DFT results

* cubic SnTiO3 in Pm-3m: DFT-PBEsol conventional cell volume 59.33 Å³, number of formula units Z 1, volume per atom 11.87 Å³
* tetragonal Pb2BiTaO6 in P4/mmm, No. 123: DFT-PBE volume of the conventional unit cell (10 atoms) 159.4 Å³
* tetragonal W6Nb5MoPt4 in I-42m, No. 121: PET-OMAD-S (machine-learned potential) (remark: doubtful: it relaxed to a cell whose proportions differ from the given one's by over 8%) cell volume V 511.8 Å³, number of formula units Z 2
* rhombohedral Ca2Cu15Zn2 in R-3m, No. 166: DFT-r2SCAN unit cell volume (hexagonal axes) 783.8 Å³, number of atoms in the cell 57, volume per atom 13.75 Å³